Simulation summary

Q: What does r²SCAN + SOC give for CB electrons in orthorhombic HgZn3S4 (No. 31)?
A: The (S²σ/τ)_max at room temperature is 1.7 ×10¹⁰ W/(m K² s), the (S²σ/τ)_max at T = 600 K is 4.5 ×10¹⁰ W/(m K² s) and the (S²σ/τ)_max at T = 900 K is 8.0 ×10¹⁰ W/(m K² s).

Q: What does HSE06 + SOC give for CB electrons in tetragonal BaCu2O2 (No. 141)?
A: The (S²σ/τ)_max at room temperature is 2.9 ×10¹⁰ W/(m K² s), the (S²σ/τ)_max at T = 600 K is 8.2 ×10¹⁰ W/(m K² s) and the (S²σ/τ)_max at T = 900 K is 15 ×10¹⁰ W/(m K² s).

Q: What does r²SCAN + SOC give for CB electrons in monoclinic CdC5ONH5Cl2 (No. 15)?
A: The (S²σ/τ)_max at room temperature is 8.2 ×10¹⁰ W/(m K² s), the (S²σ/τ)_max at T = 600 K is 11 ×10¹⁰ W/(m K² s) and the (S²σ/τ)_max at T = 900 K is 10 ×10¹⁰ W/(m K² s).

Q: What does HSE06 + SOC give for CB electrons in rhombohedral Ba2SrWO6 (No. 148)?
A: The (S²σ/τ)_max at room temperature is 14 ×10¹⁰ W/(m K² s), the (S²σ/τ)_max at T = 600 K is 35 ×10¹⁰ W/(m K² s) and the (S²σ/τ)_max at T = 900 K is 50 ×10¹⁰ W/(m K² s).

Q: What does HSE06 + SOC give for CB electrons in orthorhombic YCuS2 (No. 62)?
A: The (S²σ/τ)_max at room temperature is 16 ×10¹⁰ W/(m K² s), the (S²σ/τ)_max at T = 600 K is 35 ×10¹⁰ W/(m K² s) and the (S²σ/τ)_max at T = 900 K is 58 ×10¹⁰ W/(m K² s).

Q: What does HSE06 + SOC give for CB electrons in orthorhombic CuGaTeSe (No. 24)?
A: The (PF/τ)_max (300 K, abs(S) ≥ 100 μV/K) is 1.3 ×10¹⁰ W/(m K² s), the (PF/τ)_max (600 K, abs(S) ≥ 100 μV/K) is 7.6 ×10¹⁰ W/(m K² s) and the (PF/τ)_max (900 K, abs(S) ≥ 100 μV/K) is 25 ×10¹⁰ W/(m K² s).

Task: estimate the r²SCAN + SOC result for hole-type charge carriers in rhombohedral K2Pb(OH)6 (No. 148).
Answer: (S²σ/τ)_max at room temperature 21 ×10¹⁰ W/(m K² s), (S²σ/τ)_max at T = 600 K 25 ×10¹⁰ W/(m K² s) and (S²σ/τ)_max at T = 900 K 24 ×10¹⁰ W/(m K² s)

Task: estimate the HSE06 + SOC result for hole-type charge carriers in triclinic MgGaAlTe3Se (No. 1).
Answer: (PF/τ)_max (300 K, abs(S) ≥ 100 μV/K) 9.2 ×10¹⁰ W/(m K² s)